| formula | space group | observed | functional | result |
|---|---|---|---|---|
| LiRuCl2F4 | No. 113 | - | r2SCAN+rVV10 | electron DOS effective mass 7.5 m_0; conduction band effective density of states Nc at 300 K 5.2e+20 cm^-3; E(next same-spin CB) − E(lowest CB) 0.03 eV; hole effective mass mh* 16 m_0; density-of-states mass md* for holes 9.6 m_0; VB effective density of states at 300 K 7.5e+20 cm^-3 |
| TlZnScF6 | No. 74 | - | r2SCAN | electron DOS effective mass 2.3 m_0; conduction band effective density of states Nc at 300 K 8.6e+19 cm^-3; energy difference between the first and second conduction bands 0.78 eV; hole effective mass mh* 4.0 m_0; density-of-states mass md* for holes 9.6 m_0; VB effective density of states at 300 K 7.5e+20 cm^-3 |
| Ca2AuP | P21/m | - | r2SCAN | electron DOS effective mass 0.73 m_0; conduction band effective density of states Nc at 300 K 1.6e+19 cm^-3; energy difference between the first and second conduction bands 0.35 eV; hole effective mass mh* 0.63 m_0; density-of-states mass md* for holes 1.2 m_0; VB effective density of states at 300 K 3.3e+19 cm^-3 |
| Fr3Cl2F | No. 164 | - | r2SCAN+rVV10 | electron DOS effective mass 0.35 m_0; conduction band effective density of states Nc at 300 K 5.1e+18 cm^-3; energy difference between the first and second conduction bands 1.19 eV; hole effective mass mh* 4.3 m_0; density-of-states mass md* for holes 13 m_0; VB effective density of states at 300 K 1.2e+21 cm^-3 |
| Ba3Sr4Sn4 | No. 71 | - | r2SCAN | electron DOS effective mass 1.1 m_0; conduction band effective density of states Nc at 300 K 2.7e+19 cm^-3; energy difference between the first and second conduction bands 0.59 eV; hole effective mass mh* 1.3 m_0; density-of-states mass md* for holes 1.4 m_0; VB effective density of states at 300 K 4.3e+19 cm^-3 |
| Cs2RbMn3Cl9 | No. 166 | - | r2SCAN+U+rVV10 | electron DOS effective mass 5.7 m_0; conduction band effective density of states Nc at 300 K 3.4e+20 cm^-3; E(next same-spin CB) − E(lowest CB) 0.01 eV; hole effective mass mh* 7.1 m_0; density-of-states mass md* for holes 11 m_0; VB effective density of states at 300 K 9e+20 cm^-3 |
| SrS3O9 | No. 4 | - | r2SCAN | electron DOS effective mass 17 m_0; conduction band effective density of states Nc at 300 K 1.8e+21 cm^-3; energy difference between the first and second conduction bands 0.00 eV; hole effective mass mh* 12 m_0; density-of-states mass md* for holes 8.3 m_0; VB effective density of states at 300 K 6e+20 cm^-3 |
| C15H18N2 | No. 2 | - | r2SCAN+rVV10 | electron DOS effective mass 5.3 m_0; conduction band effective density of states Nc at 300 K 3.1e+20 cm^-3; energy difference between the first and second conduction bands 0.00 eV; hole effective mass mh* 5.1 m_0; density-of-states mass md* for holes 7.1 m_0; VB effective density of states at 300 K 4.7e+20 cm^-3 |
| Y2NBr2Cl | No. 12 | - | r2SCAN+rVV10 | electron DOS effective mass 1.3 m_0; conduction band effective density of states Nc at 300 K 3.8e+19 cm^-3; energy difference between the first and second conduction bands 1.42 eV; hole effective mass mh* 2.8 m_0; density-of-states mass md* for holes 6.8 m_0; VB effective density of states at 300 K 4.5e+20 cm^-3 |
| MgCd2F6 | No. 136 | - | r2SCAN | electron DOS effective mass 0.51 m_0; conduction band effective density of states Nc at 300 K 9.1e+18 cm^-3; energy difference between the first and second conduction bands 1.66 eV; hole effective mass mh* 3.2 m_0; density-of-states mass md* for holes 12 m_0; VB effective density of states at 300 K 1.1e+21 cm^-3 |
| Li3Nd2HoS6 | No. 12 | - | r2SCAN | electron DOS effective mass 1.2 m_0; conduction band effective density of states Nc at 300 K 3.2e+19 cm^-3; energy difference between the first and second conduction bands 0.52 eV; hole effective mass mh* 0.97 m_0; density-of-states mass md* for holes 2.2 m_0; VB effective density of states at 300 K 8.3e+19 cm^-3 |
| NH4AgWS4 | No. 82 | - | r2SCAN+rVV10 | electron DOS effective mass 1.9 m_0; conduction band effective density of states Nc at 300 K 6.8e+19 cm^-3; energy difference between the first and second conduction bands 0.07 eV; hole effective mass mh* 2.0 m_0; density-of-states mass md* for holes 8.6 m_0; VB effective density of states at 300 K 6.3e+20 cm^-3 |
| K6BrCl5 | C2/m | - | r2SCAN+rVV10 | electron DOS effective mass 0.43 m_0; conduction band effective density of states Nc at 300 K 7.2e+18 cm^-3; energy difference between the first and second conduction bands 1.98 eV; hole effective mass mh* 8.3 m_0; density-of-states mass md* for holes 8.3 m_0; VB effective density of states at 300 K 6e+20 cm^-3 |
| Cs2Co2PdSe4 | Fmmm | - | r2SCAN+rVV10 | electron DOS effective mass 2.5 m_0; conduction band effective density of states Nc at 300 K 9.8e+19 cm^-3; E(next same-spin CB) − E(lowest CB) 0.41 eV; hole effective mass mh* 5.0 m_0; density-of-states mass md* for holes 11 m_0; VB effective density of states at 300 K 8.8e+20 cm^-3 |
| KBC4N4 | I41/a | - | r2SCAN | electron DOS effective mass 19 m_0; conduction band effective density of states Nc at 300 K 2.1e+21 cm^-3; energy difference between the first and second conduction bands 0.00 eV; hole effective mass mh* 12 m_0; density-of-states mass md* for holes 20 m_0; VB effective density of states at 300 K 2.3e+21 cm^-3 |
| 24R-SiC | R3m | SiC (alpha, wurtzite, P63mc): hole mass = 1 m_e (300 K) | r2SCAN | electron DOS effective mass 1.7 m_0; conduction band effective density of states Nc at 300 K 5.4e+19 cm^-3; energy difference between the first and second conduction bands 0.36 eV; hole effective mass mh* 1.3 m_0; density-of-states mass md* for holes 2.4 m_0; VB effective density of states at 300 K 9.5e+19 cm^-3 |
| paramontroseite VO2 | - | - | r2SCAN+U | electron DOS effective mass 2.9 m_0; conduction band effective density of states Nc at 300 K 1.2e+20 cm^-3; E(next same-spin CB) − E(lowest CB) 0.00 eV; energy distance to the bottom of the conduction band of opposite spin 0.83 eV; hole effective mass mh* 2.7 m_0; density-of-states mass md* for holes 7.7 m_0 |
| Rb4TlY3O8 | R-3m | - | r2SCAN | electron DOS effective mass 0.40 m_0; conduction band effective density of states Nc at 300 K 6.3e+18 cm^-3; energy difference between the first and second conduction bands 2.07 eV; hole effective mass mh* 1.8 m_0; density-of-states mass md* for holes 4.1 m_0; VB effective density of states at 300 K 2.1e+20 cm^-3 |
| KNaPtH6 | No. 149 | - | r2SCAN | electron DOS effective mass 2.5 m_0; conduction band effective density of states Nc at 300 K 9.9e+19 cm^-3; energy difference between the first and second conduction bands 0.85 eV; hole effective mass mh* 1.9 m_0; density-of-states mass md* for holes 2.7 m_0; VB effective density of states at 300 K 1.1e+20 cm^-3 |
| KCu3S2 | No. 12 | - | r2SCAN | electron DOS effective mass 0.30 m_0; conduction band effective density of states Nc at 300 K 4.2e+18 cm^-3; energy difference between the first and second conduction bands 0.57 eV; hole effective mass mh* 0.85 m_0; density-of-states mass md* for holes 2.1 m_0; VB effective density of states at 300 K 7.6e+19 cm^-3 |
| heterosite FePO4 | - | - | r2SCAN+U | electron DOS effective mass 23 m_0; conduction band effective density of states Nc at 300 K 2.8e+21 cm^-3; E(next same-spin CB) − E(lowest CB) 0.00 eV; hole effective mass mh* 5.1 m_0; density-of-states mass md* for holes 7.8 m_0; VB effective density of states at 300 K 5.5e+20 cm^-3 |
| K2PS5 | No. 2 | - | r2SCAN+rVV10 | electron DOS effective mass 4.8 m_0; conduction band effective density of states Nc at 300 K 2.7e+20 cm^-3; energy difference between the first and second conduction bands 0.50 eV; hole effective mass mh* 1.9 m_0; density-of-states mass md* for holes 1.9 m_0; VB effective density of states at 300 K 6.4e+19 cm^-3 |
| Y3MnInS7 | No. 173 | - | r2SCAN | electron DOS effective mass 3.4 m_0; conduction band effective density of states Nc at 300 K 1.6e+20 cm^-3; E(next same-spin CB) − E(lowest CB) 0.00 eV; hole effective mass mh* 3.2 m_0; density-of-states mass md* for holes 4.7 m_0; VB effective density of states at 300 K 2.6e+20 cm^-3 |
| K2U3O8(IO3)4 | No. 2 | - | r2SCAN | electron DOS effective mass 22 m_0; conduction band effective density of states Nc at 300 K 2.5e+21 cm^-3; energy difference between the first and second conduction bands 0.00 eV; hole effective mass mh* 26 m_0; density-of-states mass md* for holes 13 m_0; VB effective density of states at 300 K 1.1e+21 cm^-3 |